First-principles data

| Crystal | Space group | Case | Functional | Remark | Result | experimental value |
|---|---|---|---|---|---|---|
| AuGaSe2 | Cc | - | r2SCAN+rVV10 | - | constant-volume heat capacity at 50 K 42.0 J/(mol K); constant-volume heat capacity at 100 K 69.6 J/(mol K); constant-volume heat capacity at 200 K 89.6 J/(mol K); constant-volume heat capacity at 298 K 94.8 J/(mol K); constant-volume heat capacity at 600 K 98.4 J/(mol K); constant-volume heat capacity at 1000 K 99.2 J/(mol K) | - |
| TaWMoAs3 | R3 | on the lattice of TaWMoP3 | PBEsol+DMFT | - | electronic heat capacity coefficient 7.206 mJ/(mol K²) | - |
| Zn2Mo3N | #213 | - | r2SCAN meta-GGA | - | E_above_hull 33 meV/atom; cohesion energy 4.31 eV per atom; electronic DOS g(EF) 0.54 per eV per atom; bare Sommerfeld coefficient 7.56 mJ/(mol K²); crystallographic density Dx 9.26 g/cm3 | - |
| cobalt hydroxychloride (Co2(OH)3Cl) | #12 | - | r2SCAN+U | - | constant-volume heat capacity at 50 K 24.3 J/(mol K); constant-volume heat capacity at 100 K 63.0 J/(mol K); constant-volume heat capacity at 200 K 115.2 J/(mol K); constant-volume heat capacity at 298 K 145.8 J/(mol K); constant-volume heat capacity at 600 K 181.8 J/(mol K); constant-volume heat capacity at 1000 K 196.2 J/(mol K) | - |
| melt-quenched amorphous In14Ag9As5Se72 | - | - | r2SCAN+rVV10 | a learned potential made the glass | lattice vibrational entropy at 300 K 5.28 k_B per atom; zero-point vibrational energy (ZPVE) 23.1 meV/atom | - |
| AuCuSr2 | #11 | - | r2SCAN meta-GGA | - | E_above_hull 20 meV/atom; cohesion energy 3.16 eV per atom; electronic DOS g(EF) 0.57 per eV per atom; bare Sommerfeld coefficient 5.40 mJ/(mol K²); crystallographic density Dx 6.27 g/cm3; ΔEf with SOC -0.444 eV per atom | - |
| IrNi2Zr | #123 | - | r2SCAN meta-GGA | - | E_above_hull 4 meV/atom; cohesion energy 6.09 eV per atom; electronic DOS g(EF) 0.68 per eV per atom; bare Sommerfeld coefficient 6.44 mJ/(mol K²); crystallographic density Dx 12.04 g/cm3; ΔEf with SOC -0.552 eV per atom | - |
| Ti4CaO8 | #2 | - | r2SCAN+U | - | constant-volume heat capacity at 50 K 25 J/(mol K); constant-volume heat capacity at 100 K 81 J/(mol K); constant-volume heat capacity at 200 K 186 J/(mol K); constant-volume heat capacity at 298 K 243 J/(mol K); constant-volume heat capacity at 600 K 299 J/(mol K); constant-volume heat capacity at 1000 K 315 J/(mol K) | - |
| Ca3Si5 | Fdd2 | - | r2SCAN meta-GGA | - | E_above_hull 58 meV/atom; cohesion energy 4.12 eV per atom; electronic DOS g(EF) 0.18 per eV per atom; bare Sommerfeld coefficient 3.44 mJ/(mol K²); crystallographic density Dx 2.41 g/cm3 | - |
| Ca4Sr9Ba | #194 | - | r2SCAN meta-GGA | - | E_above_hull 73 meV/atom; cohesion energy 1.83 eV per atom; electronic DOS g(EF) 0.88 per eV per atom; bare Sommerfeld coefficient 29.1 mJ/(mol K²); crystallographic density Dx 2.38 g/cm3 | - |
| NaH4PO8S | #4 | - | r2SCAN+rVV10 | - | lattice vibrational entropy at 50 K 22 J/(mol K); lattice vibrational entropy at 100 K 70 J/(mol K); lattice vibrational entropy at 200 K 154 J/(mol K); lattice vibrational entropy at 298 K 224 J/(mol K); lattice vibrational entropy at 600 K 393 J/(mol K); lattice vibrational entropy at 1000 K 548 J/(mol K) | - |
| NpTl3Ge2Se6 | #12 | - | r2SCAN+rVV10 | - | E_above_hull 82 meV/atom; cohesion energy 3.66 eV per atom; electronic DOS g(EF) 0.46 per eV per atom; bare Sommerfeld coefficient 13.0 mJ/(mol K²); crystallographic density Dx 7.54 g/cm3; ΔEf with SOC -0.604 eV per atom | - |
| Ni2Co3Y | #191 | - | r2SCAN meta-GGA | - | E_above_hull 49 meV/atom; cohesion energy 4.75 eV per atom; electronic DOS g(EF) 0.90 per eV per atom; bare Sommerfeld coefficient 12.78 mJ/(mol K²); crystallographic density Dx 7.78 g/cm3 | - |
| IrMo4Zr9 | #194 | - | r2SCAN meta-GGA | - | E_above_hull 19 meV/atom; cohesion energy 5.98 eV per atom; electronic DOS g(EF) 0.91 per eV per atom; bare Sommerfeld coefficient 30.0 mJ/(mol K²); crystallographic density Dx 8.04 g/cm3; ΔEf with SOC -0.201 eV per atom | - |
| AuSn-based alloy with site fractions of 1/10 Zn on the Au sublattice and 3/10 In on the Sn sublattice | - | - | r2SCAN meta-GGA | - | relative formation volume 1.76 %; formation enthalpy -0.212 eV/atom; energy above competing phases 0.0080 eV/atom | - |
| La3Pd4Zn4 | Immm | - | r2SCAN meta-GGA | - | constant-volume heat capacity at 50 K 138 J/(mol K); constant-volume heat capacity at 100 K 221 J/(mol K); constant-volume heat capacity at 200 K 260 J/(mol K); constant-volume heat capacity at 298 K 267 J/(mol K); constant-volume heat capacity at 600 K 273 J/(mol K); constant-volume heat capacity at 1000 K 274 J/(mol K) | - |
| Ga2RhAl3 | #71 | - | PBEsol+DMFT | - | electronic heat capacity coefficient 3.894 mJ/(mol K²) | - |
| CuPd4Ni2 | #1 | - | r2SCAN meta-GGA | - | E_above_hull 50 meV/atom; cohesion energy 4.23 eV per atom; electronic DOS g(EF) 0.70 per eV per atom; bare Sommerfeld coefficient 11.55 mJ/(mol K²); crystallographic density Dx 10.71 g/cm3 | - |
| IrSnCa2O6 | #14 | - | r2SCAN meta-GGA | - | constant-volume heat capacity at 50 K 25 J/(mol K); constant-volume heat capacity at 100 K 80 J/(mol K); constant-volume heat capacity at 200 K 158 J/(mol K); constant-volume heat capacity at 298 K 197 J/(mol K); constant-volume heat capacity at 600 K 234 J/(mol K); constant-volume heat capacity at 1000 K 243 J/(mol K) | - |
| IrTi2WO8 | #35 | uniaxial [001] strain of +0.75% | PBEsol+DMFT | - | electronic heat capacity coefficient 7.49 mJ/(mol K²) | - |
| RhLaTe | #156 | - | r2SCAN meta-GGA | - | E_above_hull 18 meV/atom; cohesion energy 5.16 eV per atom; electronic DOS g(EF) 0.26 per eV per atom; bare Sommerfeld coefficient 1.83 mJ/(mol K²); crystallographic density Dx 8.31 g/cm3; ΔEf with SOC -1.270 eV per atom | - |
| Cu2IrCa3 | #62 | - | r2SCAN meta-GGA | - | E_above_hull 52 meV/atom; cohesion energy 3.74 eV per atom; electronic DOS g(EF) 0.64 per eV per atom; bare Sommerfeld coefficient 9.06 mJ/(mol K²); crystallographic density Dx 5.09 g/cm3; ΔEf with SOC -0.199 eV per atom | - |
| Ga2SrAs2 | #166 | - | r2SCAN+rVV10 | - | E_above_hull 12 meV/atom; cohesion energy 3.60 eV per atom; electronic DOS g(EF) 0.001 per eV per atom; bare Sommerfeld coefficient 0.015 mJ/(mol K²); crystallographic density Dx 5.19 g/cm3 | Ga2SrAs2 (monoclinic, P2/m): density = 5.175 g/cm³ (200 K, X-ray density) |
| TaMn2 | P63/mmc | - | r2SCAN meta-GGA | - | lattice vibrational entropy at 50 K 6.0 J/(mol K); lattice vibrational entropy at 100 K 25.8 J/(mol K); lattice vibrational entropy at 200 K 63.3 J/(mol K); lattice vibrational entropy at 298 K 90.0 J/(mol K); lattice vibrational entropy at 600 K 140.1 J/(mol K); lattice vibrational entropy at 1000 K 177.9 J/(mol K) | - |